DFT results

- rhombohedral ordered NaSn0.5Ge0.5Cl3 (space group #146): rSCAN unit-cell volume (hexagonal axes, 30 atoms) 899.4 Å³